Simulation summary

crystal  space group  system  functional  WF [eV]
Sc3AsSe2  Immm  (001) surface, ending in Se over Sc  r2SCAN  2.92